First-principles data

r2SCAN meta-GGA run on Li4HgP2 (Immm) finished: high-frequency dielectric constant ε∞ = 5.14
r2SCAN meta-GGA run on 3R-LaCuO2 finished: high-frequency dielectric constant ε∞ = 4.57, lowest optic-mode frequency ω_opt,min = 115 1/cm, maximum phonon frequency ω_max at Γ (with NAC) = 700 1/cm
HSE06 hybrid DFT run on MgB2O4 (Pbcn) finished: high-frequency dielectric constant ε∞ = 2.56, wavenumber of the lowest optical phonon at the Γ point = 87 1/cm, maximum phonon frequency ω_max at Γ (with NAC) = 1607 1/cm
r2SCAN meta-GGA run on RaC4O4 (I41/a) finished: high-frequency dielectric constant ε∞ = 3.16, wavenumber of the lowest optical phonon at the Γ point = 66 1/cm, maximum phonon frequency ω_max at Γ (with NAC) = 1814 1/cm
r2SCAN meta-GGA run on IrNbO2Cl4 (#12) finished: high-frequency dielectric constant ε∞ = 5.29
r2SCAN meta-GGA run on YB7O12 (#147) finished: high-frequency dielectric constant ε∞ = 2.57, wavenumber of the lowest optical phonon at the Γ point = 23 1/cm, maximum phonon frequency ω_max at Γ (with NAC) = 1588 1/cm
r2SCAN meta-GGA run on HfClF3 (#11) finished: high-frequency dielectric constant ε∞ = 2.75
r2SCAN meta-GGA run on Sm3CuSnS7 (P63) finished: high-frequency dielectric constant ε∞ = 7.08, wavenumber of the lowest optical phonon at the Γ point = 40 1/cm, maximum phonon frequency ω_max at Γ (with NAC) = 394 1/cm, mean polar phonon frequency = 151 1/cm
r2SCAN meta-GGA run on Cs3LuGe3O9 (#63) finished: high-frequency dielectric constant ε∞ = 2.94, wavenumber of the lowest optical phonon at the Γ point = 27 1/cm, maximum phonon frequency ω_max at Γ (with NAC) = 901 1/cm
r2SCAN meta-GGA run on RbNa2B3O6 (#9) finished: high-frequency dielectric constant ε∞ = 2.31, lowest optic-mode frequency ω_opt,min = 50 1/cm, maximum phonon frequency ω_max at Γ (with NAC) = 1561 1/cm, inverse effective dielectric constant (1/ε∞ − 1/ε_0) = 0.261
r2SCAN meta-GGA run on Tb3CuGeO7 (#173) finished: high-frequency dielectric constant ε∞ = 4.47, wavenumber of the lowest optical phonon at the Γ point = 72 1/cm, maximum phonon frequency ω_max at Γ (with NAC) = 807 1/cm, mean polar phonon frequency = 190 1/cm
r2SCAN meta-GGA run on zirconium nitride fluoride (#166) finished: high-frequency dielectric constant ε∞ = 5.46
r2SCAN meta-GGA run on Cs2SrP2O7 (#15) finished: high-frequency dielectric constant ε∞ = 2.63, wavenumber of the lowest optical phonon at the Γ point = 23 1/cm, maximum phonon frequency ω_max at Γ (with NAC) = 1185 1/cm
r2SCAN meta-GGA run on FeAs2P2 (#20) finished: high-frequency dielectric constant ε∞ = 22.35, lowest optic-mode frequency ω_opt,min = 112 1/cm, maximum phonon frequency ω_max at Γ (with NAC) = 445 1/cm, ⟨Z*⟩(Fe) = -6.27 e, largest principal refractive index = 4.91
r2SCAN meta-GGA run on CsBe4(BO3)3 (Pnma) finished: high-frequency dielectric constant ε∞ = 2.60, lowest optic-mode frequency ω_opt,min = 54 1/cm, maximum phonon frequency ω_max at Γ (with NAC) = 1499 1/cm, inverse effective dielectric constant (1/ε∞ − 1/ε_0) = 0.203
r2SCAN meta-GGA run on KCaBO3 (#12) finished: high-frequency dielectric constant ε∞ = 2.75, lowest optic-mode frequency ω_opt,min = 85 1/cm, maximum phonon frequency ω_max at Γ (with NAC) = 1331 1/cm, inverse effective dielectric constant (1/ε∞ − 1/ε_0) = 0.247